First-principles data

Calculations on FeCoNi2 in R-3m with EAM (force field) yield a conventional cell volume (hexagonal axes) of 133.4 Å³, a number of atoms in the cell of 12 and a volume per atom of 11.12 Å³.

With DFT (LDA), we obtain for antiperovskite Ca3SnO in Pm-3m a conventional cell volume of 104.0 Å³ and a number of formula units Z of 1.

With HSE06+D3, we obtain for CaBi2O4 in R-3m a volume of the unit cell (hexagonal axes) of 372.5 Å³, a number of formula units Z of 3 and a volume per atom of 17.74 Å³.

With r2SCANh, we obtain for BaCd26S27 in Fm-3m a cell volume V of 4450 Å³ and a number of formula units Z of 4.

Calculations on Cs2Zn2SnTe4 in C2/m with DFT-PBEsol yield a unit-cell volume of 623.3 Å³, a number of formula units Z of 2 and a volume per atom of 34.63 Å³.

Calculations on Mg8SiGe3O16 in Pm with DFT-r2SCAN yield a unit cell volume (28 atoms) of 299.4 Å³ and a volume per atom of 10.69 Å³.

With DFT-PBEsol, we obtain for MgAg2Cd in Fm-3m a cell volume (16 atoms) of 285.6 Å³.

Calculations on Mg3Pt5 in Cmmm with DFT-r2SCAN yield a conventional cell volume (16 atoms) of 245.4 Å³.

Calculations on Ag2GeSiS4 in Fmm2 with SCAN yield a cell volume of 685.4 Å³ and a number of formula units Z of 4.

With DFT-r2SCAN, we obtain for Co4Ni in Immm a cell volume (10 atoms) of 107.2 Å³ and a volume per atom of 10.72 Å³.

With rigid-ion Morse (force field), we obtain for CaZnTi2O6 in P4/mmm a unit cell volume of 112.8 Å³, a number of atoms in the cell of 10 and a volume per atom of 11.28 Å³.

Calculations on CrCo3 in Pm-3m with DFT-r2SCAN yield a volume of the conventional unit cell of 40.79 Å³ and a number of atoms in the cell of 4.

With RPBE, we obtain for Sb2O3 in P-3m1 a unit cell volume (5 atoms) of 74.55 Å³.

Calculations on TaMnCoAl in F-43m with DFT-r2SCAN yield a cell volume V of 205.1 Å³ and a number of formula units Z of 4.

With r2SCAN+SOC, we obtain for LaPtCu4 in F-43m a unit-cell volume of 366.8 Å³ and a number of formula units Z of 4.

Calculations on LiGaH4 in Cmcm with DFT-r2SCAN yield a unit cell volume of 269.8 Å³, a number of formula units Z of 4 and a volume per atom of 11.24 Å³.